Task: estimate the r²SCAN+rVV10 result for triclinic C13H10CdFNO5 (P-1).
Answer: volume of the unit cell (62 atoms) 632.4 Å³

Task: estimate the DFT (LDA) result for orthorhombic In2GaAl2Sb5 (Imm2).
Answer: volume of the unit cell 605.1 Å³ and number of atoms in the cell 20

Q: What does hybrid DFT (HSE06) give for orthorhombic MgHgZnTe3 (Imm2)?
A: The volume of the unit cell is 391.3 Å³ and the number of atoms in the cell is 12.

Task: estimate the r²SCAN+rVV10 result for triclinic In2GaAlSiTe4 (P1).
Answer: volume of the unit cell (9 atoms) 281.2 Å³

Task: estimate the r²SCAN+rVV10 result for tetragonal La5HgTe4 (I4/m).
Answer: volume of the unit cell (Z = 2) 672.2 Å³

Q: What does GFN1-xTB (tight binding) give for orthorhombic Nb2WMoS8 (Pmm2) (remark: doubtful: this method may have relaxed the cell to another structure than the given one)?
A: The volume of the unit cell is 201.1 Å³ and the number of formula units Z is 1.

Task: estimate the MACE-MPA-0 (machine-learned potential) result for monoclinic IrRu4Ni3 (P2/m).
Answer: volume of the unit cell (8 atoms) 104.2 Å³

Task: estimate the DFT (PBE) result for TaV2Fe9 (P4/mmm).
Answer: volume of the unit cell 144.8 Å³ and number of formula units Z 1

Task: estimate the DFT (r2SCAN) result for orthorhombic CsAgThTe3 (Cmcm).
Answer: volume of the unit cell 917.8 Å³ and number of atoms in the cell 24

Task: estimate the r²SCAN+rVV10 result for orthorhombic Ra2ZnBi2 (Ibam).
Answer: volume of the unit cell (Z = 4) 796.8 Å³

Q: What does DFT (PBEsol) give for L12 Ni3Fe (Pm-3m)?
A: The volume of the unit cell is 42.42 Å³ and the number of atoms in the cell is 4.

Q: What does GFN1-xTB (tight binding) give for orthorhombic AlP (aluminum phosphide) (Cmc2_1)?
A: The volume of the unit cell is 172.1 Å³ and the number of formula units Z is 4.

Q: What does DFT (PBEsol) give for corundum (alumina)?
A: The volume of the unit cell (hexagonal axes) is 256.9 Å³ and the number of atoms in the cell is 30.

Task: estimate the DFT (r2SCAN) result for ScSb2O4Cl (P4/mmm).
Answer: volume of the unit cell (Z = 1) 117.7 Å³

Q: What does DFT (r2SCAN) give for BaLaCu2Ge2 (P4mm)?
A: The volume of the unit cell (6 atoms) is 142.0 Å³.

Q: What does DFT (r2SCAN) give for orthorhombic Sn2PbMg2Se2Te3 (Immm)?
A: The volume of the unit cell (20 atoms) is 571.0 Å³.